| Crystal | Space group | Case | Method | Result |
|---|---|---|---|---|
| Sc3AlN2 | P63/mmc | element: Al, at: M | r²SCAN, harmonic, at constant volume | r2SCAN harmonic phonon heat capacity at 298 K 120.6 J/(mol K) |
| YScIrNi | F-43m | - | PBEsol+DMFT | Sommerfeld coefficient 5.828 mJ/(mol K²) |
| YRh₂GaBC | Fmm2 | - | PBEsol+DMFT | Sommerfeld coefficient 5.916 mJ/(mol K²) |
| Ni6In2N | Fm-3m | - | PBEsol+DMFT | Sommerfeld coefficient 13.356 mJ/(mol K²) |